HSE06 gives a pair made of Y on the Hf site and Y on the Hf site (YHf–YHf) in polar orthorhombic HfO₂ [Pca2₁] (remark: the host may rearrange around Y_Hf–Y_Hf(+1); the host may rearrange around Y_Hf(+1)) an association energy ((Y_Hf–Y_Hf)• from Y_Hf× + Y_Hf•, isolated defects minus complex) of 0.35 eV.